First-principles data

With HSE06, we obtain for silicon interstitial migration in cubic ZnS in F-43m, no. 216 (zinc-blende, charge state +4) (remark: In r2SCAN a form with the displaced host atom further from the guest, or the host further rearranged, lies up to 0.5 eV below the lowest compact form) a 3D migration barrier of 2.34 eV. With HSE06, we obtain for nickel interstitial migration in Al2O3 (θ-phase, charge state 0) (remark: this method missed its lab check) a migration barrier along [0 1 0] of 0.49 eV.